First-principles data

1. 36.1Y₂O₃·63.9HfO₂ glass: r2SCAN+rVV10 (remark: a learned potential made the glass) dens. 7.107 g/cm3, Young's modulus 126.365 GPa, mean cationic coordination number ⟨CN⟩ 6.324, mean bond length 2.206 Å, formation energy E_f -3.799 eV atom⁻¹
2. SiAs₂Se₇ (#13): r2SCAN+rVV10 crystallographic density D_x 3.79 g/cm3, decomposition energy ΔE_d (compound minus competing phases) 88 meV/atom, energy of cohesion 3.12 eV atom⁻¹
3. NaOCN (#8): r2SCAN crystallographic density D_x 1.96 g/cm3, decomposition energy ΔE_d (compound minus competing phases) 78 meV/atom, energy of cohesion 5.12 eV atom⁻¹
4. CrFe₃N₄ (#7): PBEsol crystallographic density D_x 6.121 g/cm3, mean nearest-neighbour distance 1.812 Å, a 5.206 Å, unit-cell parameter b 5.929 Å, c-axis length 5.186 Å, lattice parameter β (conventional cell) 110.9 degrees
5. Bi₂CuInO₆ (#10): r2SCAN+rVV10 crystallographic density D_x 8.55 g/cm3, energy of cohesion 4.15 eV atom⁻¹
6. TiWN₂ (#123): r2SCAN crystallographic density D_x 11.01 g/cm3, energy of cohesion 6.45 eV atom⁻¹, density of states at the Fermi energy 0.50 per eV per atom
7. BaMgSn₂Se₆ (#12): r2SCAN crystallographic density D_x 4.68 g/cm3, decomposition energy ΔE_d (compound minus competing phases) 33 meV/atom, energy of cohesion 3.56 eV atom⁻¹
8. AlAs: r2SCAN+rVV10 crystallographic density D_x 3.72 g/cm3, decomposition energy ΔE_d (compound minus competing phases) -608 meV/atom, energy of cohesion 4.01 eV atom⁻¹; vs expt.: density = 3.79 g/cm³ (298 K), cohesive energy = 178.1 kcal/mol